Simulation summary

According to PW91, TiHfSr2O6 in P4/mmm has a unit cell volume of 132.6 Å³, a number of atoms in the cell of 10 and a volume per atom of 13.26 Å³.

At the DFT (r2SCAN) level, PbGeSi3 in R3m shows a unit cell volume (hexagonal axes, Z = 6) of 724.1 Å³.